We ran r2SCAN with HSE06 band edges on sulfur substituting for oxygen (S(O)) in Ge₃O₄ (P4₂/mbc, #135) (8g site at (0.33, 0.83, 0.25), under growth conditions most favorable to the defect) (remark: further charges may be stable) and found that its energy of formation for net charge 0 with the electron chemical potential at the VBM is 1.30 eV and its energy of formation for net charge -2 with the electron chemical potential at the VBM is 6.97 eV.